PBEsol+DMFT predicts that tetragonal YTiN (space group P4/nmm, tetragonal) has an electronic specific-heat coefficient γ of 6.603 mJ/(mol K²). r2SCAN+U+rVV10 gives AgVI4 (space group C2/m) an energy above the ground-state hull of 12 meV/atom, a DOS at E_F of 0.56 per eV per atom, a band value of the electronic specific heat coefficient of 7.98 mJ/(mol K²), a ρ_calc of 5.63 g/cm3 and a formation energy per atom including spin-orbit coupling of -0.456 eV atom⁻¹. r2SCAN, harmonic predicts that Ta3AlB8 (space group P6/mmm) has an edge wavenumber ratio ν_high/ν_low for the first gap in the r2SCAN lattice vibration spectrum (1 in the absence of a gap) of 1.05, a r2SCAN zero-point vibrational energy of 89.7 meV/atom and a vibrational contribution to the entropy at 298 K using the r²SCAN functional of 175 J/(mol K). r²SCAN gives Ca2YMg3 (space group P4/mmm) an energy above the ground-state hull of 15 meV/atom, a cohesive energy of the solid of 2.32 eV atom⁻¹, a DOS at E_F of 0.76 per eV per atom, a band value of the electronic specific heat coefficient of 10.80 mJ/(mol K²) and a ρ_calc of 2.23 g/cm3.